{"compound": "Y2MgZn2", "space_group": "P4/mbm", "method": "r2SCAN", "imaginary part of the interband dielectric function at 0.5 eV": 71, "imaginary part of the interband dielectric function at 0.75 eV": 54, "imaginary part of the interband dielectric function at 1 eV": 45, "imaginary part of the interband dielectric function at 1.25 eV": 21, "imaginary part of the interband dielectric function at 1.5 eV": 11, "imaginary part of the interband dielectric function at 2 eV": 15}
{"compound": "InPt2Ca2Ge3", "space_group": "Cm, monoclinic", "method": "r2SCAN", "imaginary part of the interband dielectric function at 0.5 eV": 47, "imaginary part of the interband dielectric function at 0.75 eV": 37, "imaginary part of the interband dielectric function at 1 eV": 26, "imaginary part of the interband dielectric function at 1.25 eV": 17, "imaginary part of the interband dielectric function at 1.5 eV": 15, "imaginary part of the interband dielectric function at 2 eV": 14}
{"compound": "Fe4HfSc", "space_group": "F-43m, cubic", "method": "r2SCAN", "imaginary part of the interband dielectric function at 0.5 eV": 34, "imaginary part of the interband dielectric function at 0.75 eV": 46, "imaginary part of the interband dielectric function at 1 eV": 56, "imaginary part of the interband dielectric function at 1.25 eV": 33, "imaginary part of the interband dielectric function at 1.5 eV": 30, "imaginary part of the interband dielectric function at 2 eV": 31}
{"compound": "RhBiBa2O6", "space_group": "Fm-3m, cubic", "method": "r2SCAN", "imaginary part of the interband dielectric function at 0.5 eV": 7.4, "imaginary part of the interband dielectric function at 0.75 eV": 1.6, "imaginary part of the interband dielectric function at 1 eV": 0.80, "imaginary part of the interband dielectric function at 1.25 eV": 0.48, "imaginary part of the interband dielectric function at 1.5 eV": 0.84, "imaginary part of the interband dielectric function at 2 eV": 9.2}
{"compound": "Au4LaAs", "space_group": "F-43m, cubic", "method": "r2SCAN", "imaginary part of the interband dielectric function at 3 eV": 16, "imaginary part of the interband dielectric function at 5 eV": 7.3}
{"compound": "Al5RhCa", "space_group": "P4/mmm, tetragonal", "method": "r2SCAN", "imaginary part of the interband dielectric function at 0.5 eV": 36, "imaginary part of the interband dielectric function at 0.75 eV": 43, "imaginary part of the interband dielectric function at 1 eV": 25, "imaginary part of the interband dielectric function at 1.25 eV": 24, "imaginary part of the interband dielectric function at 1.5 eV": 24, "imaginary part of the interband dielectric function at 2 eV": 28}
{"compound": "ZnCuIrTi", "space_group": "F-43m, cubic", "method": "r2SCAN", "imaginary part of the interband dielectric function at 3 eV": 16, "imaginary part of the interband dielectric function at 5 eV": 9.2}
{"compound": "La2CuAu", "space_group": "Pmn21", "method": "r2SCAN", "imaginary part of the interband dielectric function at 3 eV": 6.9, "imaginary part of the interband dielectric function at 5 eV": 5.3}
{"compound": "Sr2AuIn7", "space_group": "P4mm", "method": "r2SCAN", "imaginary part of the interband dielectric function at 0.5 eV": 39, "imaginary part of the interband dielectric function at 0.75 eV": 32, "imaginary part of the interband dielectric function at 1 eV": 22, "imaginary part of the interband dielectric function at 1.25 eV": 29, "imaginary part of the interband dielectric function at 1.5 eV": 39, "imaginary part of the interband dielectric function at 2 eV": 26}
{"compound": "Al2Pd4Ca3", "space_group": "C2/m, monoclinic", "method": "r2SCAN", "imaginary part of the interband dielectric function at 0.5 eV": 78, "imaginary part of the interband dielectric function at 0.75 eV": 52, "imaginary part of the interband dielectric function at 1 eV": 24, "imaginary part of the interband dielectric function at 1.25 eV": 13, "imaginary part of the interband dielectric function at 1.5 eV": 9.0, "imaginary part of the interband dielectric function at 2 eV": 6.1}
{"compound": "Sc3RhPdPtGa3", "space_group": "P-6", "method": "r2SCAN", "imaginary part of the interband dielectric function at 0.5 eV": 52, "imaginary part of the interband dielectric function at 0.75 eV": 45, "imaginary part of the interband dielectric function at 1 eV": 26, "imaginary part of the interband dielectric function at 1.25 eV": 27, "imaginary part of the interband dielectric function at 1.5 eV": 20, "imaginary part of the interband dielectric function at 2 eV": 19}
{"compound": "MgCa2Ba", "space_group": "I4/mmm, tetragonal", "method": "r2SCAN", "imaginary part of the interband dielectric function at 0.5 eV": 85, "imaginary part of the interband dielectric function at 0.75 eV": 35, "imaginary part of the interband dielectric function at 1 eV": 27, "imaginary part of the interband dielectric function at 1.25 eV": 18, "imaginary part of the interband dielectric function at 1.5 eV": 12, "imaginary part of the interband dielectric function at 2 eV": 4.9}
{"compound": "SnIn2Ba2", "space_group": "C2/m, monoclinic", "method": "r2SCAN", "imaginary part of the interband dielectric function at 0.5 eV": 18, "imaginary part of the interband dielectric function at 0.75 eV": 16, "imaginary part of the interband dielectric function at 1 eV": 24, "imaginary part of the interband dielectric function at 1.25 eV": 17, "imaginary part of the interband dielectric function at 1.5 eV": 17, "imaginary part of the interband dielectric function at 2 eV": 14}
{"compound": "SrCa2Ag3", "space_group": "P4/mmm", "method": "r2SCAN", "imaginary part of the interband dielectric function at 0.5 eV": 15, "imaginary part of the interband dielectric function at 0.75 eV": 5.1, "imaginary part of the interband dielectric function at 1 eV": 3.5, "imaginary part of the interband dielectric function at 1.25 eV": 4.3, "imaginary part of the interband dielectric function at 1.5 eV": 5.6, "imaginary part of the interband dielectric function at 2 eV": 10}
{"compound": "In9Au2Sr3", "space_group": "Immm, orthorhombic", "method": "r2SCAN", "imaginary part of the interband dielectric function at 3 eV": 13, "imaginary part of the interband dielectric function at 5 eV": 4.1}
{"compound": "SnRaNa2", "space_group": "Pmmn, orthorhombic", "method": "r2SCAN", "imaginary part of the interband dielectric function at 0.5 eV": 1.4, "imaginary part of the interband dielectric function at 0.75 eV": 3.7, "imaginary part of the interband dielectric function at 1 eV": 11, "imaginary part of the interband dielectric function at 1.25 eV": 14, "imaginary part of the interband dielectric function at 1.5 eV": 21, "imaginary part of the interband dielectric function at 2 eV": 17}